Calculated properties

r2SCAN predicts that cubic Mn2CoAl in F-43m, no. 216 (+3% (110) biaxial strain) has an energy relative to the unstrained cell of 19.97 meV/atom and a mean in-plane stress, positive in tension of 7.744 GPa.
diffusion Monte Carlo on cohesion (with LDA's fixed nodes) gives 1T-zirconium disulphide a cohesive energy by diffusion Monte Carlo of 5.68 eV per atom. When it is measured, the cohesive energy is 5.98 eV per atom (heats of formation).
r2SCAN+rVV10 gives monoclinic YSc3S6 in P21/m, no. 11 a density of 3.43 g/cm³, an energy above competing phases of 14 meV/atom and a cohesive energy of 5.79 eV/atom.
LAK predicts that fluorite-type barium difluoride has an elastic constant C33 of 95.6 GPa, an elastic constant C44 of 26.4 GPa and an elastic constant C66 of 26.4 GPa. In the lab, it shows a C44 of 25.68 GPa (single crystal, 298 K).
HSE06 gives Mo2TiSi3 in Amm2 (-1.5% uniaxial strain along [010]) a volume of 14 Å³ per atom.
HSE06 predicts that a Re-on-W substitution (ReW) in 2H-tungsten(IV) sulfide (remark: the donor level of Re_W is probably too deep) has a net spin moment (charge +1) of 0 μB, a net spin moment (charge 0) of 1 μB and a net spin moment (charge -1) of 0 μB.
HSE06 + spin-orbit coupling gives holes in Hf2ZrSe6 in C2/m a highest power factor over relaxation time (300 K) of 5.7 ×10¹⁰ W/(m K² s), a highest power factor over relaxation time (600 K) of 18 ×10¹⁰ W/(m K² s) and a highest power factor over relaxation time (900 K) of 32 ×10¹⁰ W/(m K² s).
r2SCAN+rVV10 gives rhombohedral Pb7SBr12 in R-3, no. 148 a mean Bader basin volume (Pb) of 25.0 Å³, a mean Bader basin volume (S) of 29.7 Å³ and a mean Bader basin volume (Br) of 41.2 Å³.
r2SCAN with HSE06 band edges predicts that the Ta3W–hafnium silicate interface (remark: a learned potential made the glass; doubtful) has a hole barrier of 4.587 eV.
r2SCAN predicts that BaSi7P10 in P1 has an elastic constant (C11) of 140 GPa, an elastic constant (C12) of 30.7 GPa, an elastic constant (C13) of 20.7 GPa, an elastic constant (C22) of 116 GPa, an elastic constant (C23) of 31.2 GPa and an elastic constant (C33) of 117 GPa.
r2SCAN gives rhombohedral Li4Sn3Se8 in R-3m, no. 166 a density of 4.77 g/cm³, an energy above competing phases of 36 meV/atom and a cohesive energy of 3.24 eV/atom.
r2SCAN gives cubic PtGa in Pm-3m, no. 221 a density of states within about 0.2 eV of the Fermi level of 0.362 states/eV per atom and a mean Fermi velocity of 8.665 10⁵ m/s.
r2SCAN predicts that tetragonal CdSiN2 in I-42d, no. 122 (at p = 2 GPa) has a lowest optical phonon at the zone centre (negative if imaginary) of 128.7 cm⁻¹, a mean lattice thermal conductivity at 300 K of 26.34 W/(m K), a lattice thermal conductivity across the c axis at 300 K of 27.04 W/(m K), a lattice thermal conductivity along the c axis at 300 K of 24.92 W/(m K) and a mean lattice thermal conductivity at 300 K with a single isotope of each element of 28.07 W/(m K).
HSE06 predicts that orthorhombic antimony selenide iodide (SbSeI) in Pnma, no. 62 has a calculated least direct gap of 2.05 eV.
r2SCAN predicts that the F-N pair (F_C–N_i) in 4H-carborundum (remark: F_C–N_i(+2) can rearrange into a lower defect; F_C–N_i can rearrange into a lower defect) has a transition level above valence band (+2/+1) of -0.42 eV.
HSE06 predicts that tetragonal Hf2RuZn in P4/mmm, no. 123 has a density of states within about 0.2 eV of the Fermi level of 0.176 states/eV per atom.